{"formula": "orthorhombic Ag2CdSiTe4", "sg": "Aem2", "xc": "PBEsol", "remark": "doubtful: it relaxed to a cell whose proportions differ from the given one's by over 8%", "energy relative to the I-42m order [meV/atom]": 61.22}